{"formula": "MnIn2SnCl6", "sg": "R-3, #148", "xc": "r2SCAN+U+rVV10", "average partial charge on manganese by Bader partitioning [e]": 1.46, "average partial charge on indium by Bader partitioning [e]": 0.82, "average partial charge on tin by Bader partitioning [e]": 1.36, "average partial charge on chlorine by Bader partitioning [e]": -0.74}